Calculated properties

Calculations on trigonal Cs3RbNa2BiAs (P3m1, No. 156) with vdW-DF2 yield a cell volume (8 atoms) of 375.7 Å³.

With PET-OMAD-S (machine-learned potential), we obtain for rhombohedral Si5C3Ge2 (R3m, No. 160) a volume of the unit cell (hexagonal axes, Z = 3) of 414.3 Å³.

With r²SCAN, we obtain for cubic cesium hexachlorotantalate (F-43m, No. 216) a cell volume (Z = 4) of 1114 Å³.

Calculations on PbCd3Ti4O12 (R-3) with r²SCAN yield a volume of the conventional unit cell (hexagonal axes) of 1554 Å³ and a number of atoms in the cell of 120.